Calculated properties

r²SCAN gives ScAu6Zn5 [Cmmm] a states at the Fermi level per eV per atom of its element (Sc 3d) of 0.86, a states at the Fermi level per eV per atom of its element (Au 5d) of 0.065 and a states at the Fermi level per eV per atom of its element (Zn 3d) of 0.006.
r2SCAN+rVV10 predicts that a-Zn13.8In12.2Zr10.2Ga4.5O59.3 (remark: a learned potential made the glass) has a density of 5.911 g/cm³, a Young's modulus of 110.038 GPa, a mean coordination of the cations of 5.160, a mean bond length of 2.077 Å and a formation energy of -2.293 eV/atom.
r2SCAN+rVV10 gives C15H13ClO4 [P-1, triclinic] a nearest neighbours (C–H) of 1.08 Å, a nearest neighbours (C–O) of 1.21 Å, a nearest neighbours (C–C) of 1.38 Å and a nearest neighbours (C–Cl) of 1.74 Å.
r2SCAN+rVV10 predicts that Ag2FeSnSe4 [Pmn2_1, orthorhombic] has a distance to the next valence band of its spin of 0.00 eV.
r2SCAN+rVV10 predicts that A7 P [R-3m, rhombohedral] has an absorption of a small sphere in water (400 to 700 nm) of 7.4 μm²/μm³ and an absorption of a small sphere in water (700 to 1350 nm) of 2.4 μm²/μm³.
r²SCAN gives Mn2GaAl [P4/mmm, tetragonal] a density of states within about 0.2 eV of the Fermi level of 0.537 states/eV per atom, a mean Fermi velocity of 4.826 10⁵ m/s, a spin polarisation near the Fermi level of -45.67 % and a largest spin moment on one atom of 3.375 μB.
r²SCAN gives Th7Co3 [P6_3mc, hexagonal] a colour CIELAB (L*) of 86, a colour CIELAB (a*) of 1, a colour CIELAB (b*) of 2 and a colour CIELAB (C*) of 2.
r2SCAN+rVV10 with HSE06 band edges predicts that P on S's site in β-GaS [P63/mmc] has an emission width at 300 K (electron capture at charge 0) of 0.32 eV.
GGA-PBEsol gives Ge4S7O [P1, triclinic] a lattice constant a of 5.775 Å, a lattice constant b of 5.791 Å, a lattice constant c of 8.062 Å, a density of 3.276 g/cm³ and a mean distance to the nearest neighbour of 2.106 Å.
r²SCAN predicts that Hf4CoC2 [Cmcm] has a states at Fermi level with spin-orbit coupling of 0.35 per eV per atom and a cohesive energy with spin-orbit coupling of 6.99 eV/atom.
r2SCAN+rVV10 gives Fm-3m Cu(110) on I-42d AgGaSe2(101) (remark: this method failed a lab check: work of separation) a work of separation of 1.62 J/m².
r2SCAN+rVV10 predicts that Sc2Te3 [R-3, rhombohedral] has a hole mass (in the ab plane) of 0.23 m_e and a hole mass (along c) of 0.52 m_e.
r²SCAN predicts that Sr3NiSn3 [C2/m, monoclinic] has a formation energy of -0.6 eV/atom.
r2SCAN+rVV10 gives SbSe2 [Cm, monoclinic] a mean Bader basin volume (Sb) of 24.4 Å³ and a mean Bader basin volume (Se) of 29.6 Å³.
r²SCAN gives the (103) facet of YFeC [P4_2/mmc, tetragonal] a work function of 3.3 eV.
HSE gives La2Zr2O7 [C2/m, monoclinic] (+1.5% equibiaxial strain in (001)) a computed band gap of 5.6 eV.
r²SCAN gives a neutral Ba vacancy defect in Ba3Ca2Si2N6 [C2/c, monoclinic] (Wyckoff position 8f (0.06, 0.24, 0.99), in the Ba-rich limit) a unrelaxed formation energy of 5.64 eV and a change of net moment of 2 μB.
r²SCAN predicts that YHfIrO6 [P-31c, trigonal] has a Neel temperature of 90 K, a mean field temperature of 113 K, a magnon bandwidth of 52 meV, a fastest magnon speed of 12 km/s and a slowest magnon speed of 4.5 km/s.
HSE predicts that Ti3Ni4Sb4 [I-42m, tetragonal] has a computed band gap of 0.8 eV.
PET-OMAD-S (machine-learned potential) predicts that Ga3Al2N3P2 [R3m, rhombohedral] has a bulk modulus of 122 GPa.
r²SCAN gives PdAg [I4_1/amd, tetragonal] an electrons per atom (filled shells, Pd 4d) of 9.5, a band centre from the Fermi level (filled shells, Pd 4d) of -2.03 eV, an electrons per atom (filled shells, Ag 4d) of 9.8 and a band centre from the Fermi level (filled shells, Ag 4d) of -4.33 eV.
r2SCAN+U gives FeTi2NbO8 [Amm2, orthorhombic] a volume of 11 Å³/atom.
r²SCAN gives LaAuGa [Imm2] a plasma frequency of 2.91 eV, a rms Fermi velocity of 4.24 ×10⁵ m/s, a resistivity times mean free path of 27.9 ×10⁻¹⁶ Ω m², a lowest plasma frequency of 2.82 eV, a highest plasma frequency of 2.99 eV and a resistivity times mean free path along best axis of 23.5 ×10⁻¹⁶ Ω m².
GGA-PBEsol predicts that ScTiMn4 [P4/mmm, tetragonal] has a density of states within about 0.2 eV of the Fermi level of 1.036 states/eV per atom, a spin polarisation near the Fermi level of 15.20 % and a largest spin moment on one atom of 0.946 μB.